{"formula": "HfW2O8", "sg": "P213", "xc": "r2SCAN", "CBM effective mass [m_0]": 3.80}
{"formula": "Ni3Pt13", "sg": "Amm2", "xc": "r2SCAN", "mean atoms-in-molecules (AIM) basin volume for Ni [Å^3]": 10.1, "mean atoms-in-molecules (AIM) basin volume for Pt [Å^3]": 15.7}
{"formula": "Sc2Pd2Pb", "sg": "P4/mbm", "xc": "HSE03", "V/N [Å^3/atom]": 19.6}
{"formula": "V2O5", "sg": "P21/m", "xc": "r2SCAN+U+rVV10", "density [g/cm^3]": 3.26, "formation energy ΔE_cp relative to the most competing phases [meV/atom]": 68, "lab value": "V2O5 (Pmmn): density = 3.32 g/cm³ (293 K)"}
{"formula": "YRhTe", "sg": "F-43m", "xc": "PET-OMAD-S (machine-learned potential)", "longitudinal sound velocity v_l (polycrystalline) [km/s]": 4.624, "v_t (polycrystal) [km/s]": 2.417, "Θ_D (elastic) [K]": 285.9}
{"formula": "CsPO2S(0 0 1) slab", "sg": "P-1", "case": "top layer S, then Cs", "xc": "r2SCAN+rVV10", "surface relaxation Δz of the outer S atoms (relative to the slab center, outward positive) [Å]": 0.04}
{"formula": "AgSnSbSe3", "sg": "P21/m", "xc": "HSE06", "calculated smallest direct gap [eV]": 1.14, "calculated electronic band gap E_g with SOC included [eV]": 0.88, "calculated smallest direct gap including spin–orbit coupling (SOC) [eV]": 1.08}
{"formula": "silicon diiodide(21-31) slab", "sg": "R-3", "xc": "r2SCAN", "remark": "perhaps lowered by a distortion", "γ_surf [J/m²]": 0.02}
{"formula": "Cu4In", "sg": "I4/m", "xc": "r2SCAN", "N(E_F) [per eV per atom]": 0.29}
{"formula": "Ca2Au5Zn5", "sg": "Pmmm", "xc": "r2SCAN", "interband part of Im ε(ω) at a photon energy of 0.5 eV": 76, "interband part of Im ε(ω) at a photon energy of 0.75 eV": 45, "interband part of Im ε(ω) at a photon energy of 1 eV": 30, "interband part of Im ε(ω) at a photon energy of 1.25 eV": 17, "interband part of Im ε(ω) at a photon energy of 1.5 eV": 12, "interband part of Im ε(ω) at a photon energy of 2 eV": 8.4}
{"formula": "NiPtS4", "sg": "P2/m", "xc": "r2SCAN+rVV10", "first moment of the normalized nickel partial phonon density of states [cm⁻¹]": 258, "first moment of the normalized platinum partial phonon density of states [cm⁻¹]": 152, "first moment of the normalized sulfur partial phonon density of states [cm⁻¹]": 283}
{"formula": "CsFeF3", "sg": "C2/c", "case": "temperature: 300 K", "xc": "r2SCAN+U", "isochoric volumetric heat capacity [MJ/(m³ K)]": 2.31}